Computed values

r²SCAN+U, scaled to measurement gives tetragonal LuZnGaO4 (P4_122) an energy of Mn²⁺'s emission from r2SCAN+U of 2.55 eV.
r²SCAN+U, scaled to measurement predicts that rhombohedral Zn2Sc2O5 (R3m) has an energy of Mn²⁺'s emission from r2SCAN+U of 2.03 eV.